Computed values

orthorhombic Li2CaSi (space group Pmmn) | DFT-r2SCAN | interband absorption edge: 0.92 eV | solar absorptance of an opaque sample: 57 % | visible transmittance T_vis at a film thickness of 10 nm: 24 % | hyperbolic bandwidth: 0.03 eV | interband ε_2 averaged over 800–2500 nm: 2.4
orthorhombic AgTaS3 (space group Cmcm) | DFT-r2SCAN | interband absorption edge: 0.34 eV | solar absorptance of an opaque sample: 65 % | visible transmittance T_vis at a film thickness of 10 nm: 45 % | hyperbolic bandwidth: 0.00 eV | interband ε_2 averaged over 800–2500 nm: 2.5
orthorhombic Cs4Au3As (space group Pmm2) | DFT-r2SCAN | interband absorption edge: 1.24 eV | solar absorptance of an opaque sample: 71 % | visible transmittance T_vis at a film thickness of 10 nm: 50 % | hyperbolic bandwidth: 0.00 eV | interband ε_2 averaged over 800–2500 nm: 1.8
monoclinic FeSiP6 (space group C2/m) | DFT-r2SCAN | interband absorption edge: 0.35 eV | solar absorptance of an opaque sample: 56 % | visible transmittance T_vis at a film thickness of 10 nm: 27 % | hyperbolic bandwidth: 0.00 eV | interband ε_2 averaged over 800–2500 nm: 2.5
tetragonal Fr2In3 (space group I4/mmm) | DFT-r2SCAN | interband absorption edge: 0.39 eV | solar absorptance of an opaque sample: 48 % | visible transmittance T_vis at a film thickness of 10 nm: 26 % | hyperbolic bandwidth: 0.00 eV | interband ε_2 averaged over 800–2500 nm: 16